Ca2Zn3Ga4Sn in P-4m2
functional: DFT-r2SCAN
bare conduction-electron plasma energy E_p: 5.08 eV
smallest principal Drude plasma energy ħω_p: 2.21 eV
position of the lowest plasmon resonance: 13.08 eV
solar absorptivity of the opaque material: 38 %
visible transmittance T_vis at a film thickness of 10 nm: 15 %
energy width ΔE of the hyperbolic window: 0.25 eV

BaSr₂F₆ in No. 139, substitutional La on the Sr site, in the growth that favours it most
functional: r2SCAN with HSE06 band edges
remark: further charges may be stable
defect formation energy ΔH_D,q (q = +1, E_F = E_V): -7.23 eV

Na₅PS₄F₂ in No. 38
functional: DFT-r2SCAN
enthalpy of formation: -1.6 eV per atom

Sr₂CoGa₃ in No. 194
functional: DFT-r2SCAN
net magnetic moment μ: 0.0 μB per atom

LaOsSi₃ in No. 107
functional: PBEsol+SOC
Drude plasma energy: 3.9 eV
⟨v_F²⟩^(1/2): 0.50 ×10⁶ m/s
Allen–Dynes logarithmically averaged phonon energy: 21 meV
root-mean-square phonon energy ħω_2 weighted by electron–phonon coupling: 26 meV
λ⟨ω²⟩: 310 meV²
energy below which phonons contribute 50% of the EPC constant λ: 21 meV

SrPuV₂O₈ in No. 119
functional: DFT-r2SCAN
E_hull: 0.0 meV per atom
cohesive energy: 6.11 eV per atom
density: 5.44 g/cc
E_form (SOC): -3.030 eV per atom

YbCl₂ in No. 61
functional: RPBE
enthalpy of formation: -2.2 eV per atom
measured: formation enthalpy -2.762 eV/atom (298 K)

ScZr₂Zn₂ in No. 63
functional: DFT-r2SCAN
real dielectric function ε_1(633 nm): 2.1
imaginary permittivity ε″ at 633 nm: 23